First-principles data

With r2SCAN+rVV10, we obtain for Bi2GaY5 (#55) a shortest Y–Ga distance of 2.82 angstrom and a shortest Y–Bi distance of 3.18 angstrom.
With r²SCAN, we obtain for Ni5V4 (#139) a first-neighbor distance r(Ni–Ni) of 2.48 angstrom and a shortest V–Ni distance of 2.48 angstrom.
Calculations on Ti2Se3 (#15) with r²SCAN yield a shortest Ti–Se distance of 2.52 angstrom.
With r2SCAN+rVV10, we obtain for Rb5AgBi2 (P63/mmc) a shortest Ag–Bi distance of 2.74 angstrom, a shortest Rb–Ag distance of 3.63 angstrom and a shortest Rb–Bi distance of 3.68 angstrom.
Calculations on ZnAu3Pd (#2) with r²SCAN yield a shortest Pd–Zn distance of 2.66 angstrom and a shortest Au–Zn distance of 2.68 angstrom.
With r²SCAN, we obtain for Zr6RuSn2 (P-62m) a shortest Zr–Ru distance of 2.66 angstrom and a shortest Zr–Sn distance of 3.03 angstrom.
With r2SCAN+rVV10, we obtain for ZnBa2GeO (#11) a shortest Zn–O distance of 2.01 angstrom, a shortest Zn–Ge distance of 2.46 angstrom and a shortest Ba–O distance of 2.61 angstrom.
Calculations on IrRh2HfB (#123) with r²SCAN yield a shortest Ir–B distance of 2.05 angstrom, a shortest Rh–B distance of 2.06 angstrom and a shortest Hf–Rh distance of 2.91 angstrom.